compound	space group	functional	remark	result
Ta7Ir	I4/mmm, no. 139	HSE03	-	B0 228 GPa
Mg14MnSn	Amm2, no. 38	r²SCAN	metallic, and in good metals electrons carry most of the heat	K/G 1.72; longitudinal sound velocity vL 5.56 km s⁻¹; shear wave velocity 3.18 km s⁻¹; mean sound velocity vm 3.53 km s⁻¹; Debye temperature TD 376 K; κph,min 0.85 W/(m K)
Tl4CrI6	Cccm	r2SCAN+U+rVV10	-	calculated energy gap 1.2 eV
SrCa4O5	C2/m, no. 12	HSE06	-	calculated minimum direct energy gap 5.473 eV